| crystal | space group | method | result |
|---|---|---|---|
| PaSe4Zr | C2/m, No. 12 | r²SCAN+rVV10 | energy above the hull (EAH) 75 meV per atom; E_coh 5.47 eV per atom; density of states at the Fermi level 0.49 per eV per atom; unenhanced Sommerfeld coefficient γ 6.96 mJ/(mol K²); calculated density 6.24 g/cc; formation enthalpy with spin-orbit coupling -1.535 eV per atom |
| AlLa4Pd12 | Im-3m, No. 229 | r²SCAN | energy above the hull (EAH) 0.0 meV per atom; E_coh 4.91 eV per atom; density of states at the Fermi level 0.22 per eV per atom; unenhanced Sommerfeld coefficient γ 8.8 mJ/(mol K²); calculated density 9.72 g/cc |
| CSi3 | P-4m2, No. 115 | r²SCAN | energy above the hull (EAH) 412 meV per atom; E_coh 5.14 eV per atom; density of states at the Fermi level 0.07 per eV per atom; unenhanced Sommerfeld coefficient γ 0.68 mJ/(mol K²); calculated density 2.72 g/cc |
| In3SnTe4 | I4/mmm, No. 139 | r²SCAN+rVV10 | energy above the hull (EAH) 46 meV per atom; E_coh 3.03 eV per atom; density of states at the Fermi level 0.39 per eV per atom; unenhanced Sommerfeld coefficient γ 7.44 mJ/(mol K²); calculated density 6.70 g/cc; formation enthalpy with spin-orbit coupling -0.346 eV per atom |
| Au2Cu5Pd4 | C2/m, No. 12 | r²SCAN | energy above the hull (EAH) 37 meV per atom; E_coh 3.99 eV per atom; density of states at the Fermi level 0.34 per eV per atom; unenhanced Sommerfeld coefficient γ 8.8 mJ/(mol K²); calculated density 12.33 g/cc; formation enthalpy with spin-orbit coupling -0.107 eV per atom |
| NiPt5Sb | P4/mmm, No. 123 | r²SCAN | energy above the hull (EAH) 27 meV per atom; E_coh 5.27 eV per atom; density of states at the Fermi level 0.60 per eV per atom; unenhanced Sommerfeld coefficient γ 9.87 mJ/(mol K²); calculated density 16.61 g/cc; formation enthalpy with spin-orbit coupling -0.149 eV per atom |
| CaF12Rb2Zn3 | R-3m, No. 166 | r²SCAN | energy above the hull (EAH) 31 meV per atom; E_coh 3.72 eV per atom; density of states at the Fermi level 0.26 per eV per atom; unenhanced Sommerfeld coefficient γ 11.0 mJ/(mol K²); calculated density 3.82 g/cc |
| MgHfCoNi | F-43m | r²SCAN | energy above the hull (EAH) 57 meV per atom; E_coh 4.62 eV per atom; density of states at the Fermi level 0.40 per eV per atom; unenhanced Sommerfeld coefficient γ 3.76 mJ/(mol K²); calculated density 9.03 g/cc; formation enthalpy with spin-orbit coupling -0.257 eV per atom |
| Ga3Mg2Pd4 | C2/m, No. 12 | r²SCAN | energy above the hull (EAH) 13 meV per atom; E_coh 3.79 eV per atom; density of states at the Fermi level 0.33 per eV per atom; unenhanced Sommerfeld coefficient γ 6.93 mJ/(mol K²); calculated density 8.09 g/cc |
| La8Sb3AsTe4 | R-3m | r²SCAN+rVV10 | energy above the hull (EAH) 8 meV per atom; E_coh 5.22 eV per atom; density of states at the Fermi level 0.42 per eV per atom; unenhanced Sommerfeld coefficient γ 16.0 mJ/(mol K²); calculated density 6.36 g/cc; formation enthalpy with spin-orbit coupling -1.760 eV per atom |
| IrTa14W | Cmmm, No. 65 | r²SCAN | energy above the hull (EAH) 23 meV per atom; E_coh 8.04 eV per atom; density of states at the Fermi level 0.88 per eV per atom; unenhanced Sommerfeld coefficient γ 33.1 mJ/(mol K²); calculated density 17.21 g/cc; formation enthalpy with spin-orbit coupling -0.137 eV per atom |
| Ag2Au3Pd4 | C2/m, No. 12 | r²SCAN | energy above the hull (EAH) 4 meV per atom; E_coh 3.71 eV per atom; density of states at the Fermi level 0.41 per eV per atom; unenhanced Sommerfeld coefficient γ 8.73 mJ/(mol K²); calculated density 14.01 g/cc; formation enthalpy with spin-orbit coupling -0.113 eV per atom |
| CTaTi2Zn | P4/mmm, No. 123 | r²SCAN | energy above the hull (EAH) 122 meV per atom; E_coh 5.71 eV per atom; density of states at the Fermi level 0.67 per eV per atom; unenhanced Sommerfeld coefficient γ 7.90 mJ/(mol K²); calculated density 8.07 g/cc; formation enthalpy with spin-orbit coupling -0.426 eV per atom |
| As2CaCu4 | R-3m, No. 166 | r²SCAN | energy above the hull (EAH) 15 meV per atom; E_coh 3.75 eV per atom; density of states at the Fermi level 0.19 per eV per atom; unenhanced Sommerfeld coefficient γ 3.08 mJ/(mol K²); calculated density 6.65 g/cc |
| Ca2Ga3Ir2Sn | Cm, No. 8 | r²SCAN | energy above the hull (EAH) 28 meV per atom; E_coh 4.43 eV per atom; density of states at the Fermi level 0.45 per eV per atom; unenhanced Sommerfeld coefficient γ 8.56 mJ/(mol K²); calculated density 8.21 g/cc; formation enthalpy with spin-orbit coupling -0.643 eV per atom |
| Au2Ba8PdRh | P2/m, No. 10 | r²SCAN | energy above the hull (EAH) 0.0 meV per atom; E_coh 3.19 eV per atom; density of states at the Fermi level 0.47 per eV per atom; unenhanced Sommerfeld coefficient γ 13.2 mJ/(mol K²); calculated density 5.13 g/cc; formation enthalpy with spin-orbit coupling -0.462 eV per atom |
| GaIrMnNi | I-4m2, No. 119 | r²SCAN | energy above the hull (EAH) 0.0 meV per atom; E_coh 4.93 eV per atom; density of states at the Fermi level 0.20 per eV per atom; unenhanced Sommerfeld coefficient γ 1.84 mJ/(mol K²); calculated density 12 g/cc; formation enthalpy with spin-orbit coupling -0.463 eV per atom |
| Ta4GaC2P | P-6m2 | r²SCAN | energy above the hull (EAH) 37 meV per atom; E_coh 7.36 eV per atom; density of states at the Fermi level 0.31 per eV per atom; unenhanced Sommerfeld coefficient γ 5.76 mJ/(mol K²); calculated density 12.7 g/cc; formation enthalpy with spin-orbit coupling -0.697 eV per atom |
| FeGa2Ir4Mg | P4/mmm, No. 123 | r²SCAN | energy above the hull (EAH) 0.0 meV per atom; E_coh 5.53 eV per atom; density of states at the Fermi level 0.16 per eV per atom; unenhanced Sommerfeld coefficient γ 3.04 mJ/(mol K²); calculated density 14.84 g/cc; formation enthalpy with spin-orbit coupling -0.439 eV per atom |
| BaP15 | P-1, No. 2 | r²SCAN+rVV10 | energy above the hull (EAH) 49 meV per atom; E_coh 3.65 eV per atom; density of states at the Fermi level 0.30 per eV per atom; unenhanced Sommerfeld coefficient γ 11.4 mJ/(mol K²); calculated density 2.82 g/cc |
| LaMg5Ni | Cmcm, No. 63 | r²SCAN | energy above the hull (EAH) 7 meV per atom; E_coh 2.58 eV per atom; density of states at the Fermi level 0.35 per eV per atom; unenhanced Sommerfeld coefficient γ 5.74 mJ/(mol K²); calculated density 3.39 g/cc |
| GdMg2 | Fd-3m, No. 227 | r²SCAN | energy above the hull (EAH) 0.0 meV per atom; E_coh 2.59 eV per atom; density of states at the Fermi level 0.74 per eV per atom; unenhanced Sommerfeld coefficient γ 5.22 mJ/(mol K²); calculated density 4.30 g/cc |
| Rb3Sb2OCl10 | I4/mmm | r²SCAN+rVV10 | energy above the hull (EAH) 26 meV per atom; E_coh 3.06 eV per atom; density of states at the Fermi level 0.25 per eV per atom; unenhanced Sommerfeld coefficient γ 9.3 mJ/(mol K²); calculated density 3.15 g/cc; formation enthalpy with spin-orbit coupling -1.553 eV per atom |
| Mg3Pt4Si2 | C2/m | r²SCAN | energy above the hull (EAH) 78 meV per atom; E_coh 4.91 eV per atom; density of states at the Fermi level 0.26 per eV per atom; unenhanced Sommerfeld coefficient γ 5.58 mJ/(mol K²); calculated density 10.4 g/cc; formation enthalpy with spin-orbit coupling -0.750 eV per atom |